Within r²SCAN, tetragonal Y4Pd2CuAu (I4/mmm, no. 139) is found to have a unit cell volume of 347.4 Å³ and a number of atoms in the cell of 16.

trigonal LiMgPd2Al2 (P-3m1, no. 164) was studied in r²SCAN, where its conventional cell volume equals 87.72 Å³, its number of formula units Z equals 1 and its volume per atom equals 14.62 Å³.

rhombohedral KTaO3 (R-3, no. 148) was studied in r²SCAN, where its unit cell volume (hexagonal axes, Z = 6) equals 456.3 Å³.

Within r2SCAN+U, Ca7Fe8BTe8O48 (P1) is found to have a unit cell volume (Z = 1) of 913.0 Å³.

tetragonal Os2Be (I4/mmm, no. 139) was studied in GGA-PBE, where its conventional cell volume equals 72.66 Å³ and its number of formula units Z equals 2.

CsK2GaSb2 (Ibam) was studied in r2SCAN+rVV10, where its volume of the unit cell (Z = 4) equals 952.3 Å³.

Within GGA-PBEsol, PbSi6C7 (I-4m2) is found to have a unit cell volume (Z = 2) of 315.0 Å³.

Within r²SCAN, HfZrTa2Ge2 (I4mm) is found to have a volume of the unit cell (12 atoms) of 221.2 Å³.